DFT results

- RbCeIn2Cl6 in R3: r2SCAN+U net magnetization 0.10 μB/atom
- NiAs-type AsCo: r2SCAN+rVV10 (remark: the magnetic order is undecided) net magnetization 0.00 μB/atom